Computed values

Task: estimate the HLE16 result for C₂Cu₂N₂SeTe (space group P3m1).
Answer: electron effective mass 1.58 m0

Task: estimate the r2SCAN+rVV10 with HSE06 band edges result for ZnTe(110) (F4̄3m) contacted by TaB(010) (Cmcm) (remark: this method failed a lab check: a barrier's change between two metals on one substrate).
Answer: electron barrier height 1.02 eV and hole barrier height 1.02 eV

Q: What does DFT (r2SCAN) give for AlBP₂ (space group P3m1)?
A: The lowest Γ-point phonon frequency excluding acoustic modes (imaginary reported as negative) is 138.5 cm-1, the mean κ_lat (T = 300 K) is 58.73 W m⁻¹ K⁻¹, the basal-plane (⊥ c) lattice thermal conductivity at room temperature is 59.62 W m⁻¹ K⁻¹, the lattice thermal conductivity in the c direction at room temperature is 56.95 W m⁻¹ K⁻¹ and the isotropic average of the lattice thermal conductivity tensor at room temperature in the absence of isotopic disorder is 59.55 W m⁻¹ K⁻¹.

Task: estimate the r2SCAN+rVV10 result for MoS₆W₂ (space group P6̄m2).
Answer: energy above the convex hull 8 meV per atom, cohesive energy of the solid 5.52 eV per atom, ρ_calc 6.49 g/cm^3 and heat of formation with spin-orbit effects included -0.916 eV per atom